{"compound": "Ni9Sn", "space_group": "Cmmm", "method": "DFT (r2SCAN)", "unit cell volume [Å³]": 681.0, "number of atoms in the cell": 60}
{"compound": "ScCuSi", "space_group": "P4/nmm", "method": "DFT (r2SCAN)", "cell volume [Å³]": 95.40, "number of formula units Z": 2, "volume per atom [Å³]": 15.90}
{"compound": "Pt4AgTi5", "space_group": "Pmmm", "method": "DFT (r2SCAN)", "cell volume (Z = 1) [Å³]": 155.3}
{"compound": "SrPtSeO6", "space_group": "P312", "method": "DFT (PBEsol)", "cell volume [Å³]": 118.9, "number of formula units Z": 1}